Simulation summary

[r2SCAN+U] perovskite neodymium orthochromite: Pugh's ratio B/G = 1.94, longitudinal wave speed cL = 6.81 km s⁻¹, transverse sound velocity = 3.77 km s⁻¹, Debye velocity = 4.20 km s⁻¹, Debye characteristic temperature = 553 K, amorphous limit of the lattice thermal conductivity = 1.6 W/mK
[r2SCAN+U] MnMgNa2O4 (space group P2/m, No. 10): Pugh's ratio B/G = 1.40, longitudinal wave speed cL = 7.86 km s⁻¹, transverse sound velocity = 4.75 km s⁻¹, Debye velocity = 5.25 km s⁻¹, Debye characteristic temperature = 723 K, amorphous limit of the lattice thermal conductivity = 2.1 W/mK
[r²SCAN] Zn2NF (space group Pna21): Pugh's ratio B/G = 2.40, longitudinal wave speed cL = 3.98 km s⁻¹, transverse sound velocity = 2.06 km s⁻¹, Debye velocity = 2.31 km s⁻¹, Debye characteristic temperature = 272 K, amorphous limit of the lattice thermal conductivity = 0.70 W/mK
[r2SCAN+rVV10] C12H26N6O8 (space group P-1): Pugh's ratio B/G = 2.47, longitudinal wave speed cL = 5.04 km s⁻¹, transverse sound velocity = 2.59 km s⁻¹, Debye velocity = 2.90 km s⁻¹, Debye characteristic temperature = 435 K, amorphous limit of the lattice thermal conductivity = 1.4 W/mK
[r²SCAN] PdY6Si2 (space group P-62m, No. 189) (remark: metallic, and in good metals electrons carry most of the heat): Pugh's ratio B/G = 2.14, longitudinal wave speed cL = 4.67 km s⁻¹, transverse sound velocity = 2.50 km s⁻¹, Debye velocity = 2.80 km s⁻¹, Debye characteristic temperature = 283 K, amorphous limit of the lattice thermal conductivity = 0.62 W/mK
[r²SCAN] Bi3InMo2O12 (space group C2/c): Pugh's ratio B/G = 1.84, longitudinal wave speed cL = 3.97 km s⁻¹, transverse sound velocity = 2.23 km s⁻¹, Debye velocity = 2.48 km s⁻¹, Debye characteristic temperature = 304 K, amorphous limit of the lattice thermal conductivity = 0.80 W/mK
[r²SCAN] La2NHTe (space group I-4m2, No. 119): Pugh's ratio B/G = 1.91, longitudinal wave speed cL = 4.22 km s⁻¹, transverse sound velocity = 2.34 km s⁻¹, Debye velocity = 2.61 km s⁻¹, Debye characteristic temperature = 277 K, amorphous limit of the lattice thermal conductivity = 0.63 W/mK
[r²SCAN] Ag2Mg3 (space group I4/mmm, No. 139) (remark: metallic, and in good metals electrons carry most of the heat): Pugh's ratio B/G = 1.97, longitudinal wave speed cL = 4.47 km s⁻¹, transverse sound velocity = 2.46 km s⁻¹, Debye velocity = 2.74 km s⁻¹, Debye characteristic temperature = 307 K, amorphous limit of the lattice thermal conductivity = 0.74 W/mK
[r²SCAN] Zn3VHf4 (space group P4/mmm, No. 123) (remark: metallic, and in good metals electrons carry most of the heat): Pugh's ratio B/G = 2.16, longitudinal wave speed cL = 4.26 km s⁻¹, transverse sound velocity = 2.28 km s⁻¹, Debye velocity = 2.54 km s⁻¹, Debye characteristic temperature = 289 K, amorphous limit of the lattice thermal conductivity = 0.72 W/mK
[r²SCAN] FeIr8 (space group I4/mmm) (remark: metallic, and in good metals electrons carry most of the heat): Pugh's ratio B/G = 1.68, longitudinal wave speed cL = 5.42 km s⁻¹, transverse sound velocity = 3.12 km s⁻¹, Debye velocity = 3.46 km s⁻¹, Debye characteristic temperature = 428 K, amorphous limit of the lattice thermal conductivity = 1.1 W/mK
[r²SCAN] ZnV2Ti2 (space group I4/mmm, No. 139) (remark: metallic, and in good metals electrons carry most of the heat): Pugh's ratio B/G = 2.23, longitudinal wave speed cL = 5.52 km s⁻¹, transverse sound velocity = 2.93 km s⁻¹, Debye velocity = 3.27 km s⁻¹, Debye characteristic temperature = 394 K, amorphous limit of the lattice thermal conductivity = 1.0 W/mK
[r²SCAN] Ni2AsTe (space group P-6m2, No. 187) (remark: metallic, and in good metals electrons carry most of the heat): Pugh's ratio B/G = 3.13, longitudinal wave speed cL = 4.63 km s⁻¹, transverse sound velocity = 2.19 km s⁻¹, Debye velocity = 2.47 km s⁻¹, Debye characteristic temperature = 290 K, amorphous limit of the lattice thermal conductivity = 0.78 W/mK